Formula; Space group; System; Theory; Result
12R-Cs2NaAlF6; -; electrons; r2SCAN with spin–orbit coupling; "S at carrier concentration 1e+18 cm⁻³ and T = 300 K -397 μV/K; S at carrier concentration 1e+19 cm⁻³ and T = 300 K -207 μV/K; S at carrier concentration 1e+20 cm⁻³ and T = 300 K -65 μV/K"
Cu7Au4Ge; No. 2; -; r2SCAN; density of states at the Fermi energy 0.31 per eV per atom
Rb3Cu2HgCl9; No. 164; -; HSE06; calculated E_g^dir 0.38 eV
Ag2MgSnTe4; No. 82; -; r2SCAN; "electron-phonon coupling strength calculated with r2SCAN at a hole concentration of 0.1 per atom 0.46; logarithmic average phonon frequency ω_log at 0.1 holes per atom in r2SCAN 4.2 meV; superconducting critical temperature T_c at a hole doping of 0.1 per atom (anisotropic theory, r2SCAN) 0.4 K; superconducting T_c at 0.1 holes/atom (r2SCAN) 0.3 K"